DFT results

crystal & symmetry & case & theory & remark & result \\
\hline
InPd5Sb & P4/mmm, No. 123 & - & DFT-r2SCAN & - & Fermi-level DOS including spin-orbit effects 0.17 per eV per atom \\
CrTi2Mg & P4/mmm, No. 123 & - & DFT-PBEsol & - & lowest zone-center optical phonon frequency (negative if imaginary) 117.0 1/cm \\
AlGa2Sb3 & I-4m2, No. 119 & n-type conduction & HSE06 + SOC & - & S (600 K, doping 1e+18 cm⁻³) -542 μV/K; S (600 K, doping 1e+19 cm⁻³) -348 μV/K; S (600 K, doping 1e+20 cm⁻³) -167 μV/K; S (600 K, doping 1e+21 cm⁻³) -62 μV/K \\
LiNbO3-type magnesium titanate & R3c, No. 161 & cobalt substituting for magnesium & r²SCAN with HSE06 band edges & further charges may be stable & zero-phonon line energy E_ZPL for capture of an electron by the defect with charge +2 3.69 eV; Franck–Condon shift for electron capture at charge +2 0.66 eV; average phonon energy ⟨ħω⟩ for electron trapping at a defect of charge +2 77 meV; Huang–Rhys factor S (lower bound, electron capture, q = +2) 8.7; Eem (radiative e⁻ capture, initial charge +2) 3.03 eV \\
InHf4C3 & P63/mmc, No. 194 & - & WC & - & electronic density of states near the Fermi level (within about 0.4 eV) 0.215 states/eV per atom \\
Al3Ti4Hf2N3 & C2/c, No. 15 & - & DFT-r2SCAN & - & formation enthalpy -1.26 eV atom⁻¹ \\
AgCuZr6 & I4/mmm, No. 139 & - & DFT-r2SCAN & - & average QTAIM atomic volume of Zr 20.7 Å3; average QTAIM atomic volume of Cu 20.3 Å3; average QTAIM atomic volume of Ag 23.6 Å3 \\
C4H14N2O10Te2V2 & P21/c, No. 14 & - & r²SCAN + SOC & - & VB spin splitting 0.00 meV; VB spin-splitting coefficient α 0.00 eV Å; energy separation of the spin-split conduction bands 0.00 meV; linear spin-splitting coefficient of the conduction band 0.00 eV Å \\
CdNi4Nd & F-43m, No. 216 & - & DFT-r2SCAN & metallic, and in good metals electrons carry most of the heat & Pugh's ratio B/G 2.37; longitudinal acoustic velocity 4.80 km s⁻¹; transverse wave speed cT 2.49 km s⁻¹; mean sound velocity vm 2.79 km s⁻¹; ΘD 339 K; amorphous limit of the lattice thermal conductivity 0.91 W/(m·K) \\
FeV2Ti & Immm, No. 71 & - & DFT-PBEsol & without LO-TO splitting & highest-frequency Γ mode without LO–TO splitting 323 1/cm \\
Pd3Mn2O8 & C2/m, No. 12 & - & r²SCAN+U & - & effective mass mn* for electrons 18° away from [101] 1.1 mₑ; b-axis electron effective mass 1.9 mₑ; effective mass mn* for electrons 19° away from [10−1] 1.9 mₑ \\
melt-quenched amorphous Ti–La–Ge–O (20.1 at.% Ti, 7.6 at.% La, 6.9 at.% Ge and 65.4 at.% O) & - & - & r²SCAN with HSE06's shift & a learned potential made the glass & theoretical Tauc optical gap 4.318 eV; refractive index at 633 nm 2.158 \\